DFT results

| Compound | Space group | Functional | Remark | Result |
|---|---|---|---|---|
| Dy₃Sc₂Te₇ | #12 | DFT-r2SCAN | 4f levels left out | calculated band gap 0.00 eV |
| RbBaNpS₄ | #107 | r2SCAN+rVV10 | - | energy above the convex hull 84 meV/atom; cohesion energy 4.69 eV atom⁻¹; ρ 4.59 g/cm3; formation energy with SOC -1.796 eV atom⁻¹ |
| GaSBr | #31 | BEEF-vdW | doubtful | reciprocal of the direction-averaged inverse hole effective mass 1.435 mₑ |
| La₃WO₇ | #11 | r2SCAN+U | - | ρ 7.24 g/cm3; energy above the lowest-energy combination of other phases 10 meV/atom |